First-principles data

KHS (No. 11) (biaxially strained by -1.2% in the (001) plane) was studied in DFT-PBEsol, where its volume per atom equals 21.9 Å3/atom. InBi2 (P21/m) was studied in r²SCAN+rVV10, where its theoretical density equals 9.26 g/cm3. Within r²SCAN+rVV10 shifted to the HSE06 gap, wurtzite MgTe is found to have a long-wavelength refractive index of 2.27, a high-frequency relative permittivity of 5.17, a refractive index at 589 nm of 2.41, a double refraction at long wavelengths of 0.017, a 589 nm birefringence of 0.022 and a V-number of 13. Within DFT-HSE06, ordered Hf0.5Zr0.5O2 (No. 51) is found to have a volume per atom of 14.1 Å3/atom. Within DFT-r2SCAN, SnPd2Ca (No. 59) is found to have a real part of the relative permittivity at 633 nm of -7.2 and an imaginary dielectric function ε2(633 nm) of 11. Fe2O3H3Cl (No. 12) was studied in r²SCAN+U shifted to the HSE06 gap, where its long-wavelength refractive index equals 1.75, its high-frequency relative permittivity equals 3.05, its refractive index at 589 nm equals 1.78, its double refraction at long wavelengths equals 0.027, its 589 nm birefringence equals 0.030 and its V-number equals 36. SrNiUS4 (P21/m) was studied in DFT-HSE06, where its computed bandgap energy equals 0.00 eV. Within DFT-r2SCAN, CeRuAl (Pnma) is found to have a formation energy from the elements of -0.61 eV per atom. Zn2Mg2Se3Te (No. 156) was studied in BEEF-vdW, where its volume per atom equals 27.3 Å3/atom. Zn2HgCdS4 (No. 8) was studied in DFT-PBEsol, where its lowest Γ-point phonon frequency excluding acoustic modes (imaginary reported as negative) equals 28.98 cm⁻¹. ThCeNa2Te4 (No. 10) was studied in DFT-HSE06, where its computed bandgap energy equals 0.00 eV. NiV (No. 10) (constrained to the VRh lattice) was studied in SevenNet-l3i5 (machine-learned potential), where its maximum zone-centre phonon frequency ω_max of the modelled cell equals 195.9 cm⁻¹. Within r²SCAN+rVV10, the (100) surface of AgTe (No. 225) is found to have a surface formation energy of 0.45 J/m^2. amorphous Ge-Te-As-Se (26 at.% Te, 14 at.% As and 10 at.% Se, balance Ge) was studied in r²SCAN+rVV10 (remark: a learned potential made the glass; this method failed its lab check; its conductivities tend to be low), where its thermal conductivity (Allen-Feldman, 100 K) equals 0.169 W/(m·K), its thermal conductivity (Allen-Feldman, 150 K) equals 0.179 W/(m·K), its thermal conductivity (Allen-Feldman, 200 K) equals 0.184 W/(m·K), its thermal conductivity (Allen-Feldman, 250 K) equals 0.186 W/(m·K), its thermal conductivity (Allen-Feldman, 400 K) equals 0.189 W/(m·K) and its thermal conductivity (Allen-Feldman, 500 K) equals 0.189 W/(m·K). Cu3Au-type Pt3Ni was studied in DFT-r2SCAN, where its average linear TEC at T = 100 K equals 8.9 ppm/°C, its average linear TEC at T = 200 K equals 11.0 ppm/°C, its average linear TEC at room temperature equals 11.5 ppm/°C, its average linear TEC at T = 400 K equals 11.8 ppm/°C, its average linear TEC at T = 500 K equals 11.9 ppm/°C and its average linear TEC at T = 700 K equals 12.1 ppm/°C. Within HSE06 + spin-orbit coupling, conduction electrons in SnZnSbAs (No. 9) is found to have a (S²σ/τ)_max at room temperature of 8.5 ×10¹⁰ W/(m K² s), a (S²σ/τ)_max at T = 600 K of 31 ×10¹⁰ W/(m K² s) and a (S²σ/τ)_max at T = 900 K of 61 ×10¹⁰ W/(m K² s).